Calculated properties

With PBEsol+DMFT, we obtain for CHf3Ni (Cmcm, no. 63) an electronic specific heat coefficient of 8.585 mJ/(mol K²).
With r²SCAN, we obtain for GaNi9Sn2 (P4/mmm, no. 123) an energy above hull (E_hull) of 9 meV atom⁻¹, a cohesive energy of 4.44 eV atom⁻¹, an electronic DOS g(EF) of 0.50 per eV per atom, a bare Sommerfeld coefficient of 14.2 mJ/(mol K²), a theoretical density of 9.58 g/cm3 and a DFT+SOC formation energy of -0.173 eV atom⁻¹.
Calculations on a (11-20) film of TiAgIn (about 9 Å thick, with Mg for the outermost Ag) with PBEsol+DMFT yield an electronic specific heat coefficient of 12.861 mJ/(mol K²).
Calculations on B2FeNiO6 (R-3, no. 148) with r2SCAN+U yield an energy above hull (E_hull) of 51 meV atom⁻¹, an electronic DOS g(EF) of 0.17 per eV per atom, a bare Sommerfeld coefficient of 4.1 mJ/(mol K²) and a theoretical density of 4.38 g/cm3.
Calculations on In2TiZr2 (C2/m, no. 12) with r²SCAN yield an energy above hull (E_hull) of 73 meV atom⁻¹, a cohesive energy of 4.45 eV atom⁻¹, an electronic DOS g(EF) of 0.46 per eV per atom, a bare Sommerfeld coefficient of 5.35 mJ/(mol K²) and a theoretical density of 7.11 g/cm3.
With PBEsol+DMFT, we obtain for FeRh2Ti3 (P4/mmm, no. 123) (on the lattice of Zr3FeRh2) an electronic specific heat coefficient of 36.930 mJ/(mol K²).
With r2SCAN+U, we obtain for La4Ni3O10 (Cmce) an energy above hull (E_hull) of 0.0 meV atom⁻¹, an electronic DOS g(EF) of 0.11 per eV per atom, a bare Sommerfeld coefficient of 4.6 mJ/(mol K²) and a theoretical density of 7.09 g/cm3. When La4Ni3O10 (Fmmm) is measured, the density is 7.16 g/cm³ (powder, 298 K, from literature cell parameters, X-ray density).
Calculations on Cl3INV (P-1, no. 2) with r2SCAN+U+rVV10 yield a phonon entropy Sph(50 K) of 30.0 J/(mol K), a phonon entropy Sph(100 K) of 72.0 J/(mol K), a phonon entropy Sph(200 K) of 139.8 J/(mol K), a phonon entropy Sph(298 K) of 188.4 J/(mol K), a phonon entropy Sph(600 K) of 283.8 J/(mol K) and a phonon entropy Sph(1000 K) of 358.2 J/(mol K).
With PBEsol+DMFT, we obtain for Co4Ir2Ni3 (C2/m, no. 12) an electronic specific heat coefficient of 79.758 mJ/(mol K²).
Calculations on Ca6GaPd2 (Immm, no. 71) with r²SCAN yield an energy above hull (E_hull) of 44 meV atom⁻¹, a cohesive energy of 3.08 eV atom⁻¹, an electronic DOS g(EF) of 0.58 per eV per atom, a bare Sommerfeld coefficient of 12.24 mJ/(mol K²) and a theoretical density of 3.38 g/cm3.
Calculations on TiW (Fd-3m) with r²SCAN yield a heat capacity at 50 K and constant volume of 13.0 J/(mol K), a heat capacity at 100 K and constant volume of 31.4 J/(mol K), a heat capacity at 200 K and constant volume of 43.8 J/(mol K), a heat capacity at 298 K and constant volume of 47.0 J/(mol K), a heat capacity at 600 K and constant volume of 49.2 J/(mol K) and a heat capacity at 1000 K and constant volume of 49.6 J/(mol K).
Calculations on BiS4Sc8 (I4/m, no. 87) with r²SCAN yield an energy above hull (E_hull) of 117 meV atom⁻¹, a cohesive energy of 4.90 eV atom⁻¹, an electronic DOS g(EF) of 0.49 per eV per atom, a bare Sommerfeld coefficient of 14.9 mJ/(mol K²), a theoretical density of 4.27 g/cm3 and a DFT+SOC formation energy of -1.336 eV atom⁻¹.
Calculations on Ag2CSc2 (R-3m, no. 166) with r²SCAN yield an energy above hull (E_hull) of 67 meV atom⁻¹, a cohesive energy of 4.63 eV atom⁻¹, an electronic DOS g(EF) of 0.40 per eV per atom, a bare Sommerfeld coefficient of 4.75 mJ/(mol K²) and a theoretical density of 6.10 g/cm3.
Calculations on Au3Y2Zn9 (Cmcm, no. 63) with r²SCAN yield an energy above hull (E_hull) of 19 meV atom⁻¹, a cohesive energy of 2.69 eV atom⁻¹, an electronic DOS g(EF) of 0.43 per eV per atom, a bare Sommerfeld coefficient of 14.0 mJ/(mol K²), a theoretical density of 9.53 g/cm3 and a DFT+SOC formation energy of -0.441 eV atom⁻¹.
Calculations on Sc4Fe3Ga16 (P4/mmm) with r²SCAN yield an energy above hull (E_hull) of 20 meV atom⁻¹, a cohesive energy of 3.67 eV atom⁻¹, an electronic DOS g(EF) of 0.33 per eV per atom, a bare Sommerfeld coefficient of 17.7 mJ/(mol K²) and a theoretical density of 6.48 g/cm3.
Calculations on AuIn2Y (Cmcm, no. 63) with r²SCAN yield an energy above hull (E_hull) of 47 meV atom⁻¹, a cohesive energy of 3.72 eV atom⁻¹, an electronic DOS g(EF) of 0.40 per eV per atom, a bare Sommerfeld coefficient of 3.80 mJ/(mol K²), a theoretical density of 9.35 g/cm3 and a DFT+SOC formation energy of -0.650 eV atom⁻¹.